{"compound": "cubic perovskite CsHgF3", "method": "DFT (r2SCAN)", "unit cell volume [Å³]": 96.45, "number of atoms in the cell": 5}
{"compound": "PtSn4", "space_group": "P3121", "method": "DFT (r2SCAN)", "cell volume V [Å³]": 364.0, "number of atoms in the cell": 15}
{"compound": "CaRh2As2", "space_group": "I4/mmm", "method": "revTPSS", "volume of the conventional unit cell [Å³]": 176.2, "number of atoms in the cell": 10, "volume per atom [Å³]": 17.62}
{"compound": "CuAuAl2S4", "space_group": "I-4", "method": "DFT-PBEsol", "unit-cell volume [Å³]": 307.0, "number of formula units Z": 2, "volume per atom [Å³]": 19.19}
{"compound": "Tl2CaF4", "space_group": "I4/mmm", "method": "DFT (r2SCAN)", "unit cell volume (Z = 2) [Å³]": 269.6}
{"compound": "La6As2SbBi2P", "space_group": "C2/m", "method": "MACE-MPA-0 (machine-learned potential)", "unit-cell volume [Å³]": 781.3, "number of atoms in the cell": 24}
{"compound": "CoAuCu", "space_group": "P3m1", "method": "r2SCAN+rVV10", "cell volume V (3 atoms) [Å³]": 40.75}
{"compound": "K2Mn3ZrF12", "space_group": "R-3m", "method": "PBE+U", "volume of the unit cell (hexagonal axes) [Å³]": 1013, "number of formula units Z": 3, "volume per atom [Å³]": 18.76}
{"compound": "InAl2BP4", "space_group": "P3m1", "method": "PET-OMat-S (machine-learned potential)", "cell volume V [Å³]": 158.4, "number of atoms in the cell": 8}
{"compound": "PtSi", "space_group": "P63/mmc", "method": "PET-OMAD-S (machine-learned potential)", "unit cell volume (Z = 2) [Å³]": 62.70, "volume per atom [Å³]": 15.68}
{"compound": "HfNb2Ru3", "space_group": "P4/mmm", "method": "LAK", "cell volume (Z = 1) [Å³]": 101.5}
{"compound": "CsRbIn2O2", "space_group": "Cm", "method": "DFT (LDA)", "unit-cell volume [Å³]": 296.6, "number of formula units Z": 2}